{"compound": "Al2 Ni1 Rh1", "space_group": "P4/mmm", "method": "PBEsol", "conventional cell volume (4 atoms) [Å³]": 49.88}
{"compound": "Cd1 O1", "space_group": "P63/mmc", "method": "PET-MAD-S 1.6 (machine-learned potential)", "conventional cell volume (Z = 2) [Å³]": 51.92}
{"compound": "Ti1 W3", "space_group": "Pm-3n", "method": "LDA", "conventional cell volume [Å³]": 123.6, "number of formula units Z": 2}
{"compound": "fluorite-type SrCl2", "method": "revPBE+D3", "conventional cell volume [Å³]": 340.2, "number of atoms in the cell": 12, "volume per atom [Å³]": 28.35}
{"compound": "Co3 Y1 Zr2", "space_group": "P4/mmm", "method": "PBEsol", "conventional cell volume (Z = 1) [Å³]": 97.97}
{"compound": "C1 Ga1 Hf3", "space_group": "Cmcm", "method": "PET-OMat-S (machine-learned potential)", "conventional cell volume (Z = 4) [Å³]": 341.7}
{"compound": "K1 Sb1 Sr1", "space_group": "F-43m", "method": "r²SCAN", "conventional cell volume [Å³]": 512.9, "number of formula units Z": 4}
{"compound": "WMoO6", "space_group": "Imma", "method": "PBEsol", "conventional cell volume (32 atoms) [Å³]": 446.2, "volume per atom [Å³]": 13.94}
{"compound": "W3MoSe8", "space_group": "P-6m2", "method": "GFN1-xTB (tight binding)", "conventional cell volume [Å³]": 228.5, "number of formula units Z": 1}
{"compound": "C1 N4 Ti5", "space_group": "Immm", "method": "PBE", "conventional cell volume [Å³]": 193.8, "number of atoms in the cell": 20}
{"compound": "Ag5 Cu2", "space_group": "C2/m", "method": "HSEsol+SOC", "conventional cell volume [Å³]": 215.5, "number of atoms in the cell": 14, "volume per atom [Å³]": 15.39}
{"compound": "Al1 Co5 Cu1", "space_group": "I4mm", "method": "EAM (force field)", "remark": "doubtful: it relaxed to a cell whose proportions differ from the given one's by over 8%", "conventional cell volume (14 atoms) [Å³]": 166.9}
{"compound": "Li2Pt3Ge", "space_group": "R-3m", "method": "r²SCAN", "conventional cell volume (hexagonal axes, 18 atoms) [Å³]": 291.1}
{"compound": "fluorite-type CoSi2", "space_group": "Fm-3m", "method": "AM05", "conventional cell volume (12 atoms) [Å³]": 149.3}
{"compound": "PbHgS2", "space_group": "R-3m", "method": "PET-MAD-S 1.6 (machine-learned potential)", "conventional cell volume (hexagonal axes) [Å³]": 285.8, "number of atoms in the cell": 12}
{"compound": "B2 Cd1 O14 P2 Zn5", "space_group": "P1", "method": "PBEsol", "conventional cell volume [Å³]": 270.6, "number of formula units Z": 1, "volume per atom [Å³]": 11.28}